Calculated properties

With PBEsol, we obtain for rutile GeO2 (P42/mnm) (under biaxial strain of +1.5% in the (001) plane) an ε_⊥ (normal to the (001) plane) of -0.883 %.